DFT results

tetragonal Cu2O in P4_32_12 | GGA-PBEsol | unit cell volume (12 atoms): 149.2 Å³ | volume per atom: 12.43 Å³
orthorhombic PbBaPI in Pmm2 | GGA-PBEsol | volume of the conventional unit cell (Z = 1): 182.1 Å³
monoclinic WHfSe4 in P2/m | rVV10 | unit-cell volume: 139.1 Å³ | number of atoms in the cell: 6
BaMgF4 in Cmcm | GGA-PBEsol | cell volume V: 340.5 Å³ | number of formula units Z: 4
ZrCrN2 in P4/mmm | GGA-PBE | unit-cell volume: 43.57 Å³ | number of formula units Z: 1
rhombohedral SnInCo2Fe2Ti2 in R-3m | r²SCAN | volume of the unit cell (hexagonal axes): 340.3 Å³ | number of formula units Z: 3
monoclinic Si2HCl5 in P2_1/c | rVV10 | unit cell volume: 812.2 Å³ | number of atoms in the cell: 32
SrCoCu2O4 in P4/mmm | HSE | cell volume V: 108.4 Å³ | number of formula units Z: 1
triclinic BaCuSe2O8 in P-1 | r²SCAN | unit-cell volume: 165.8 Å³ | number of formula units Z: 1
hexagonal WSSe in P-6m2 | PET-MAD-S 1.6+D3(BJ) (machine-learned potential) | unit cell volume (12 atoms): 231.1 Å³
orthorhombic Pt2Sr2SiGe5 in Amm2 | GGA-PBEsol | unit-cell volume: 397.6 Å³ | number of atoms in the cell: 20
orthorhombic SnGa2Mn6Si3 in Cmmm | HSE (remark: doubtful: it relaxed to a cell whose proportions differ from the given one's by over 8%) | cell volume (24 atoms): 391.8 Å³
monoclinic WBaN3 in C2 | r²SCAN | cell volume: 367.6 Å³ | number of formula units Z: 4
tetragonal CuO in P4/nmm | vdW-DF-C09 (remark: doubtful: it relaxed to a cell whose proportions differ from the given one's by over 8%) | cell volume: 42.54 Å³ | number of atoms in the cell: 4 | volume per atom: 10.63 Å³
triclinic Ti11O14 in P-1 | r2SCAN+U | cell volume V (25 atoms): 262.8 Å³
rhombohedral Ga2Ag6Ca3Sr in R3m | GGA-PBEsol | volume of the unit cell (hexagonal axes): 763.6 Å³ | number of atoms in the cell: 36
orthorhombic IrRhMg4La2 in Amm2 | r²SCAN | volume of the conventional unit cell (Z = 2): 367.2 Å³
tetragonal Np2KO6 in P4/mmm | r²SCAN | unit cell volume (9 atoms): 147.5 Å³
rhombohedral In3Au3P4 in R3m | r2SCAN+rVV10 | cell volume V (hexagonal axes, Z = 3): 680.7 Å³ | volume per atom: 22.69 Å³
trigonal YIn5N6 in P31m | PET-MAD-S 1.6 (machine-learned potential) | volume of the unit cell (Z = 1): 192.2 Å³
rhombohedral AgBa3SbO6 in R-3c | r²SCAN | unit cell volume (hexagonal axes): 1111 Å³ | number of formula units Z: 6
Ti2VO5 in Cmcm | r2SCAN+U | cell volume (Z = 4): 371.2 Å³ | volume per atom: 11.60 Å³
orthorhombic FePtCo4 in Pmm2 | BEEF-vdW | volume of the unit cell: 72.87 Å³ | number of atoms in the cell: 6
Eu6Ag16C in Im-3m | PBE+U | cell volume (Z = 2): 1036 Å³